First-principles data

Formula & Symmetry & System & Method & Remark & Result \\
\hline
amorphous Ga28Se72 & - & - & r²SCAN with HSE06's shift & a learned potential made the glass & refractive index (1550 nm) 2.648 \\
In$_2$Ni$_6$N & P4/mmm, No. 123 & - & r²SCAN & - & shear modulus μ 63.8 GPa; E-modulus 171 GPa; Poisson ratio 0.34; theoretical density 9.20 g cm⁻³; modulus of hydrostatic compression 177 GPa; A^U 0.10 \\
BiIn2TaO8 & Cmmm & at 300 K & r²SCAN & - & third-order anharmonic force in classically sampled thermal configurations as a percent of the harmonic force 15; percentage of the inverse lifetime of heat-carrying phonons due to four-phonon collisions 12; percentage contribution of tunneling to thermal conductivity 4 \\
PtRhMgY & F$\bar{4}$3m, No. 216 & - & r²SCAN & - & N(E$_F$) including spin-orbit coupling 0.43 per eV per atom; atomization energy per atom with SOC 4.91 eV per atom \\
SrMgSb2 & P4/nmm & - & r²SCAN+rVV10 & - & average Bader charge of Sr 1.41 e; average Bader charge of Mg 1.54 e; average Bader charge of Sb -1.48 e \\
In(SH)Se & Cmc21 & - & r²SCAN+rVV10 & - & exfoliation energy without layer relaxation 20.5 meV/Å²; basal spacing of the crystal 7.19 angstrom; distance of closest approach between atoms of different layers 2.40 angstrom \\
CdBr2 on WSi2N4 & - & - & HSE06 with r²SCAN's spin-orbit shift & - & computed energy gap of WSi$_2$N$_4$ 2.73 eV; computed energy gap of CdBr$_2$ 4.38 eV \\
Ag$_2$VO$_6$As & P$\bar{1}$, No. 2 & O self-interstitial & HSE06 & further charges may be stable & (0/+) donor level above the valence band 0.52 eV; (0/+) donor level below the conduction band 2.39 eV; (2-/0) transition level above the valence band 1.84 eV; (2-/0) transition level below the conduction band 1.06 eV \\
Rb2NaLiS2 & Ibam & - & r²SCAN+rVV10 & - & principal component of the electric field gradient at the rubidium site 2.09 ×10²¹ V/m²; η of the EFG at Rb 0.60; Rb NQCC (absolute value) 6.76 MHz; position of the highest-frequency peak in the rubidium NQR spectrum 3.58 MHz; principal component of the electric field gradient at the sodium site 0.77 ×10²¹ V/m²; η of the EFG at Na 0.80 \\
Ag$_7$Ir & Fm$\bar{3}$m, No. 225 & lattice parameters set to IrPd$_7$ values & GGA-PBEsol & - & DOS within ~0.2 eV of E$_F$ 0.398 states/eV per atom; polycrystalline shear modulus in the Voigt-Reuss-Hill approximation 62.73 GPa; aggregate Young's modulus Y (VRH) 174.2 GPa; single-crystal elastic constant C11 299.0 GPa; single-crystal elastic constant C12 239.6 GPa; single-crystal elastic constant C44 102.9 GPa \\
Cd$_3$BAsO$_3$ & P6$_3$/mmc, No. 194 & - & HSE06 & - & computed band gap 0.00 eV \\
ZnCu$_4$S$_3$ & C2, No. 5 & - & r²SCANh & - & computed smallest direct band-gap energy E$_g$,dir 1.41 eV; theoretical density 5.38 g cm⁻³; energy above the convex hull of competing phases 44 meV per atom \\
Ba2SO & Cc & - & GGA-PBEsol & - & average volume per atom 27.8 Å^3/atom \\
PuLi$_3$Sb$_2$ & P$\bar{3}$m1, No. 164 & - & r²SCAN & - & principal component of the electric field gradient at the antimony site 3.43 ×10²¹ V/m²; η of the EFG at Sb 0.57; Sb NQCC (absolute value) 45.1 MHz; position of the highest-frequency peak in the antimony NQR spectrum 12.8 MHz \\
Ti$_6$CBi$_2$ & I4/mmm, No. 139 & - & MACE-MPA-0 (machine-learned potential) & doubtful: it relaxed to a cell whose proportions differ from the given one's by over 8% & lowest zone-center optical phonon frequency (negative if imaginary) 48.48 cm-1 \\
Au3PdIn & P3m1 & - & PET-OMat-S (machine-learned potential) & - & ΔE$_f$ -0.12 eV per atom \\
Ag$_3$As$_2$O$_8$ & P1, No. 1 & - & HSE06 & - & computed band gap 1.69 eV \\
Rh$_2$La$_3$ & R$\bar{3}$c, No. 167 & - & r²SCAN & - & worst-axis resistivity scaling figure of merit ρ$_0$ × λ 36.1 ×10⁻¹⁶ Ω m² \\
amorphous Te$_{0.64}$Se$_{0.19}$As$_{0.17}$ & - & - & r²SCAN+rVV10 & a learned potential made the glass & mass per unit volume 5.38 g cm⁻³ \\
CrMnNaF$_6$ & P321, No. 150 & at 600 kelvin & r²SCAN+U & - & κ$_{ph}$ ∥ a 1.5 W/(m K); κ$_{lat}$ (b axis) 1.5 W/(m K); LTC along the c-axis 1.1 W/(m K) \\
Zn$_8$Ir$_4$Sr & I4/mmm, No. 139 & - & r²SCAN & - & worst-axis resistivity scaling figure of merit ρ$_0$ × λ 17.8 ×10⁻¹⁶ Ω m² \\
SmIr2B2 & No. 70 & - & r²SCAN & - & intensity reflection coefficient at 450 nm 41 %; intensity reflection coefficient at 550 nm 37 %; intensity reflection coefficient at 633 nm 36 %; intensity reflection coefficient at 650 nm 36 % \\
CrCoLa$_2$O$_6$ & P2$_1$/c, No. 14 & - & r²SCAN+U & - & shear modulus μ 96.0 GPa; E-modulus 244 GPa; Poisson ratio 0.27; theoretical density 7.02 g cm⁻³; modulus of hydrostatic compression 178 GPa; A^U 0.08 \\
AlCu$_3$ & Pmmm, No. 47 & - & r²SCAN & - & volume-normalized absorption cross section of a small nanosphere in water (400–700 nm) 24 μm²/μm³; volume-normalized absorption cross section of a small nanosphere in water (700–1350 nm) 1.8 μm²/μm³ \\